Computed values

Calculations on Sc4Se3STe2 in C2 with HSE03+SOC yield a V/N of 26.5 Å^3/atom.